We ran r2SCAN+rVV10 on a C(0001) [P6₃/mmc]/HfO₂(111) [Fm3̄m] stack (remark: this method failed a lab check: work of separation) and found that its work of separation W_sep is 0.40 J/m^2.
We ran r2SCAN+rVV10 on a Nd₂S₃(101) [Pnma]/SiGe(110) [F4̄3m] stack and found that its work of separation W_sep is 0.77 J/m^2, its d_min (film–substrate) is 2.24 Å and its interfacial dipole shift is -1.02 eV.
We ran r2SCAN+rVV10 on 2L-Ca(OH)₂ and found that its ideal work of separation is 0.450 J/m^2, its shear stiffness K_s is 30.6 GPa/nm and its spacing between the closest atomic planes of the two layers is 0.557 Å.
When Im-3m Na(111) on P-3m1 Co2AlSi2(0001) is calculated with r2SCAN+rVV10, the work of separation W_sep is 1.39 J/m^2, the d_min (film–substrate) is 2.88 Å and the contact potential across the interface is -2.45 eV.
We ran r2SCAN+rVV10 on a LaRh(010) [Cmcm]/ZrRh₃(100) [Pm3̄m] stack and found that its work of separation W_sep is 3.26 J/m^2, its d_min (film–substrate) is 2.90 Å and its contact potential across the interface is -2.05 eV.
When an Ag(100) [Fm3̄m]/CoAl₂O₄(100) [Fd3̄m] stack is calculated with r2SCAN+rVV10 (remark: this method failed a lab check: work of separation), the work of separation W_sep is 1.07 J/m^2.
We ran r2SCAN+rVV10 on a SiGe(110) [F4̄3m]/MoS₂(0001) [R3m] stack and found that its work of separation W_sep is 0.27 J/m^2, its d_min (film–substrate) is 3.08 Å and its interfacial dipole shift is -0.16 eV.
When a BaMoO₃(100) [Pm3̄m]/SrNb₂O₆(011) [P2₁/c] stack is calculated with r2SCAN+rVV10 (remark: this method failed a lab check: work of separation), the work of separation W_sep is 1.61 J/m^2.
We ran r2SCAN+rVV10 on F-43m SiGe(110) on Pmc21 ScAlN2(110) [wurtzite (10-10)] and found that its work of separation W_sep is 1.77 J/m^2, its d_min (film–substrate) is 1.77 Å and its interfacial dipole shift is 2.19 eV.
When a NbC(100) [Fm3̄m]/Os(101̄0) [P6₃/mmc] stack is calculated with r2SCAN+rVV10, the work of separation W_sep is 3.66 J/m^2, the d_min (film–substrate) is 2.04 Å and the contact potential across the interface is -1.55 eV.
We ran r2SCAN+rVV10 on Pm-3m SrTiO3(100) on Pnnm RuSb2(010), fit 2 and found that its work of separation W_sep is 0.433 J/m^2, its d_min (film–substrate) is 2.95 Å and its interfacial dipole shift is 0.152 eV.
We ran r2SCAN+rVV10 on a ZnS(110) [F4̄3m]/InGaN₂(100) [Pmc2₁] [wurtzite (11-20)] stack and found that its work of separation W_sep is 0.92 J/m^2, its d_min (film–substrate) is 1.96 Å and its interfacial dipole shift is 0.95 eV.
When a Ca₃SnO(110) [Pm3̄m]/ZnAl₂S₄(110) [Fd3̄m] stack is calculated with r2SCAN+rVV10, the work of separation W_sep is 1.43 J/m^2, the d_min (film–substrate) is 1.80 Å and the interfacial dipole shift is -2.14 eV.
We ran r2SCAN+rVV10 on a V₃Ge(110) [Pm3̄n]/BaO(100) [Fm3̄m] stack (remark: this method failed a lab check: work of separation) and found that its work of separation W_sep is 2.01 J/m^2.
We ran r2SCAN+rVV10 on a HoS(100) [Fm3̄m]/Ni₂Si(001) [Pnma] stack and found that its work of separation W_sep is 2.46 J/m^2, its d_min (film–substrate) is 2.43 Å and its contact potential across the interface is -1.88 eV.
When a CaF₂(111) [Fm3̄m]/NaF(100) [Fm3̄m] stack is calculated with r2SCAN+rVV10, the work of separation W_sep is 0.435 J/m^2, the d_min (film–substrate) is 2.23 Å and the interfacial dipole shift is 0.532 eV.
When Ag(001) deposited on KCl(110) is calculated with r2SCAN+rVV10 (remark: this method failed a lab check: a work of adhesion's change between two substrates), the work of separation W_sep is 0.40 J/m^2, the adhesion energy W_ad (capped at twice the metal's surface energy) is 0.40 J/m^2 and the contact angle θ is 134 °.
When a NbN(100) [Fm3̄m]/K₂HgO₂(001) [I4/mmm] stack is calculated with r2SCAN+rVV10 (remark: this method failed a lab check: work of separation), the work of separation W_sep is 0.348 J/m^2.
We ran r2SCAN+rVV10 on a TlAlF₄(001) [P4/mmm]/KAlF₄(001) [P4/mbm] stack and found that its work of separation W_sep is 0.734 J/m^2, its d_min (film–substrate) is 2.65 Å and its interfacial dipole shift is 1.03 eV.
When R-3c Al2O3(11-23) on Pna21 CdP2(100) is calculated with r2SCAN+rVV10, the work of separation W_sep is 0.744 J/m^2, the d_min (film–substrate) is 2.23 Å and the interfacial dipole shift is 0.127 eV.
When a TiRu(100) [Pm3̄m]/WB(001) [I4₁/amd] stack is calculated with r2SCAN+rVV10, the work of separation W_sep is 5.31 J/m^2, the d_min (film–substrate) is 2.26 Å and the contact potential across the interface is -0.60 eV.
When a LiBr(110) [Fm3̄m]/AlP(110) [F4̄3m] stack, coincidence cell 2 is calculated with r2SCAN+rVV10, the work of separation W_sep is 0.902 J/m^2, the d_min (film–substrate) is 2.53 Å and the interfacial dipole shift is -1.16 eV.
We ran r2SCAN+rVV10 on P63/mmc V2GaC(0001) on I4/mmm RbAgO(101) (remark: this method failed a lab check: work of separation) and found that its work of separation W_sep is 2.27 J/m^2.
When C2/m Ga2O3(100) on Ibam SiS2(100) is calculated with r2SCAN+rVV10, the work of separation W_sep is 0.20 J/m^2, the d_min (film–substrate) is 2.86 Å and the interfacial dipole shift is 0.46 eV.
We ran r2SCAN+rVV10 on an AlSb(110) [F4̄3m]/KPrO₂(101̄4) [R3̄m] stack and found that its work of separation W_sep is 0.71 J/m^2, its d_min (film–substrate) is 1.74 Å and its interfacial dipole shift is 2.04 eV.
When a Sr₃BiN(100) [Pm3̄m]/Cu₂ZnSnS₄(100) [I4̄] stack is calculated with r2SCAN+rVV10, the work of separation W_sep is 1.70 J/m^2 and the d_min (film–substrate) is 1.80 Å.
When P21 HfZrO4(001) [ferroelectric hafnia (100)] on Cmc21 Si2N2O(110) is calculated with r2SCAN+rVV10, the work of separation W_sep is 2.82 J/m^2, the d_min (film–substrate) is 1.66 Å and the interfacial dipole shift is -0.56 eV.
We ran r2SCAN+rVV10 on a CuTe(001) [Pmmn]/FeS₂(100) [Pa3̄] stack (remark: this method failed a lab check: work of separation) and found that its work of separation W_sep is 0.325 J/m^2.
We ran r2SCAN+rVV10 on Ir(001) deposited on BaO-terminated BaZrO₃(001) (remark: this method failed a lab check: a work of adhesion's change between two substrates) and found that its work of separation W_sep is 1.31 J/m^2, its adhesion energy W_ad (capped at twice the metal's surface energy) is 1.31 J/m^2 and its contact angle θ is 129 °.
When Tl(0001) deposited on Sc₂O₃(110) is calculated with r2SCAN+rVV10 (remark: this method failed a lab check: a work of adhesion's change between two substrates), the work of separation W_sep is 0.61 J/m^2, the adhesion energy W_ad (capped at twice the metal's surface energy) is 0.61 J/m^2 and the contact angle θ is 73 °.
When a CdZnTe₂(112) [P4̄m2] [zincblende (110)]/InGaSb₂(100) [P4̄m2] [zincblende (110)] stack, coincidence cell 4 is calculated with r2SCAN+rVV10, the ideal work of separation is 0.95 J/m^2, the closest approach of atoms across the junction is 2.63 Å and the potential step due to the interface dipole is 0.17 eV.
When a Tb(0001) [P6₃/mmc]/CuScO₂(101̄0) [P6₃/mmc] stack is calculated with r2SCAN+rVV10 (remark: this method failed a lab check: work of separation), the work of separation W_sep is 2.67 J/m^2.